First-principles data

ZnAl2GeN4 (No. 6) / PBEsol / cell volume (8 atoms): 87.46 Å³ / volume per atom: 10.93 Å³